{"compound": "orthorhombic HfCu3", "space_group": "Pmmn", "method": "r²SCAN", "colour CIELAB (L*)": 76, "colour CIELAB (a*)": 2, "colour CIELAB (b*)": 2, "colour CIELAB (C*)": 3}
{"compound": "monoclinic Ta2Co3Ni2", "space_group": "C2/m", "method": "r2SCAN + SOC", "orbital moments (spins along b, Ni) [μB]": 0.002}
{"compound": "BaMn(BO3)2", "space_group": "R-3", "method": "r2SCAN+U", "mean Bader basin volume (Ba) [Å³]": 23.9, "mean Bader basin volume (Mn) [Å³]": 6.6, "mean Bader basin volume (B) [Å³]": 1.6, "mean Bader basin volume (O) [Å³]": 14.0}
{"compound": "trigonal Zn3Ga4Al2", "space_group": "P3m1", "method": "r²SCAN", "reflectance (450 nm) [%]": 93, "reflectance (550 nm) [%]": 93, "reflectance (633 nm) [%]": 93, "reflectance (650 nm) [%]": 93}
{"compound": "rhombohedral Li2TlAsBr6", "space_group": "R-3", "method": "r2SCAN+rVV10 shifted to the HSE06 gap", "refractive index at long wavelengths": 2.18, "electronic permittivity": 4.73, "refractive index at 589 nm": 2.33, "birefringence at long wavelengths": 0.039, "birefringence at 589 nm": 0.045, "Abbe number": 9.1}
{"compound": "ScNi4As2", "space_group": "P42/mnm", "method": "r²SCAN", "electrons per atom (filled shells, As 4p)": 3.9, "band centre from the Fermi level (filled shells, As 4p) [eV]": -5.04}
{"compound": "triclinic Co2Mn3Sn(PO4)6", "space_group": "P1", "method": "r2SCAN+U", "magnetic moment [μB per atom]": 0.3}
{"compound": "cubic Sc3SnB", "space_group": "Pm-3m", "method": "r2SCAN+rVV10", "bulk modulus [GPa]": 90}
{"compound": "rhombohedral Li3InPu3S8", "space_group": "R-3m", "method": "r²SCAN", "states at Fermi level with spin-orbit coupling [per eV per atom]": 0.63}
{"compound": "tetragonal TaCo2Ni", "space_group": "I-4m2", "method": "r²SCAN", "magnetic moment [μB per atom]": 0.5}
{"compound": "orthorhombic Y3Pt2Zn3 (170)", "space_group": "Cmcm", "method": "r²SCAN", "work function [eV]": 3.3}
{"compound": "monoclinic Zr2RhGa2", "space_group": "C2/m", "method": "r²SCAN", "absorption of a small sphere in water (400 to 700 nm) [μm²/μm³]": 16, "absorption of a small sphere in water (700 to 1350 nm) [μm²/μm³]": 5.3}
{"compound": "dittmarite-type NH4MnPO4·H2O", "method": "r2SCAN+U+rVV10", "gap slope with pressure [meV/GPa]": 44.2, "computed gap slope with log volume [eV]": -2.35, "computed least direct gap slope with log volume [eV]": -2.48, "log moment slope with log volume": 0.03, "hydrostatic bulk modulus [GPa]": 53.1}
{"compound": "L12 YPt3 (100)", "space_group": "Pm-3m", "system": "top layer half a layer of Pt, then YPt", "method": "r²SCAN", "outer atoms move out from slab middle (Pt) [Å]": -0.23}
{"compound": "hcp In", "method": "WC", "density of states within about 0.2 eV of the Fermi level [states/eV per atom]": 0.480, "mean Fermi velocity [10⁵ m/s]": 12.99}
{"compound": "orthorhombic In2IrO6", "space_group": "Pnnm", "method": "r²SCAN", "gap slope with pressure [meV/GPa]": -12.1, "computed gap slope with log volume [eV]": 1.26, "computed least direct gap slope with log volume [eV]": 1.26, "log moment slope with log volume": 0.27, "hydrostatic bulk modulus [GPa]": 104}
{"compound": "YIn3S6", "space_group": "P21/m", "method": "r²SCAN", "electron Frohlich coupling": 0.778, "electron polaron binding [meV]": 26, "electron polaron mass [m_e]": 0.24, "hole Frohlich coupling": 1.93, "hole polaron binding [meV]": 67, "hole polaron mass [m_e]": 1.9}
{"compound": "orthorhombic Cs3Mg2ZnSb3", "space_group": "Pmmn", "method": "HSE06+D3", "formation energy [eV per atom]": -0.6}
{"compound": "monoclinic Fr2PuO2Cl4", "space_group": "C2/m", "method": "r2SCAN+rVV10", "magnetisation [T]": 0.088}
{"compound": "AgCuGa2O4", "space_group": "P-6m2", "method": "PBEsol+U", "bulk modulus [GPa]": 158}
{"compound": "rhombohedral ordered Hf0.375Zr0.5Ti0.125N", "space_group": "R-3m", "method": "r²SCAN", "states at the Fermi level [per eV per atom]": 0.34}
{"compound": "triclinic RbMnSn2I8", "space_group": "P-1", "method": "r2SCAN+U+rVV10", "mean Bader charge (Rb) [e]": 0.84, "mean Bader charge (Mn) [e]": 1.20, "mean Bader charge (Sn) [e]": 0.98, "mean Bader charge (I) [e]": -0.50}
{"compound": "Pm-3m BaZrO3 (100)/Fd-3m Ge (100) stack", "method": "r2SCAN+rVV10 with HSE06 band edges", "valence offset (film less substrate) [eV]": -3.84, "conduction offset (film less substrate) [eV]": 0.171}
{"compound": "tetragonal TmScRh2Te2", "space_group": "I-42d", "method": "HSE", "remark": "4f levels left out", "computed least direct gap [eV]": 0.80}